First-principles data

Task: estimate the r2SCAN result for monoclinic Ta5Mo3 [C2/m, no. 12].
Answer: volume of the conventional unit cell (16 atoms) 272.2 Å³

Task: estimate the r²SCAN+D3(BJ) result for trigonal GeSi5C6 [P3m1, no. 156].
Answer: volume of the conventional unit cell 125.9 Å³ and number of formula units Z 1

Q: What does vdW-DF3-opt1 give for rhombohedral InSbSe2 [R-3m, no. 166]?
A: The volume of the conventional unit cell (hexagonal axes, 12 atoms) is 318.4 Å³.

Q: What does r²SCAN+rVV10 give for hexagonal Th2Ni2I [P-6m2, no. 187]?
A: The volume of the conventional unit cell (Z = 1) is 125.7 Å³.

Q: What does HSE06 give for tetragonal FrNa2SbS4 [I-42m, no. 121]?
A: The volume of the conventional unit cell is 498.7 Å³ and the number of atoms in the cell is 16.

Task: estimate the r2SCAN result for tetragonal Ir5ZnAl4 [P4/mmm, no. 123].
Answer: volume of the conventional unit cell 134.1 Å³ and number of formula units Z 1

Task: estimate the r2SCAN result for cubic Ra2BiScO6 [Fm-3m, no. 225].
Answer: volume of the conventional unit cell 609.6 Å³ and number of formula units Z 4

Q: What does r2SCAN give for cubic MgS [F-43m, no. 216]?
A: The volume of the conventional unit cell is 181.5 Å³ and the number of atoms in the cell is 8.

Task: estimate the r2SCAN result for orthorhombic RbMgAlS3 [Cmcm, no. 63].
Answer: volume of the conventional unit cell (Z = 4) 582.2 Å³

Q: What does PBE+D3 give for LiGaO2 [P4/mmm] (remark: doubtful)?
A: The volume of the conventional unit cell (Z = 1) is 33.92 Å³.

Task: estimate the vdW-DF2 result for inverse Heusler Fe2CoSi.
Answer: volume of the conventional unit cell (Z = 4) 186.9 Å³ and volume per atom 11.68 Å³

Task: estimate the LDA result for CSe2 [Pbcn].
Answer: volume of the conventional unit cell (Z = 4) 304.3 Å³

Task: estimate the r²SCAN+rVV10 result for orthorhombic La2PdSe3 [Pnma, no. 62].
Answer: volume of the conventional unit cell (Z = 4) 594.5 Å³

Q: What does r2SCAN give for rhombohedral Sr2CuO2Cl [R-3m, no. 166]?
A: The volume of the conventional unit cell (hexagonal axes, Z = 3) is 384.9 Å³.

Q: What does r2SCAN give for monoclinic Na3PaNp2S6 [C2/m, no. 12]?
A: The volume of the conventional unit cell is 569.0 Å³ and the number of atoms in the cell is 24.

Task: estimate the r2SCAN result for rhombohedral AgCu2In4 [R-3m, no. 166].
Answer: volume of the conventional unit cell (hexagonal axes) 435.4 Å³ and number of formula units Z 3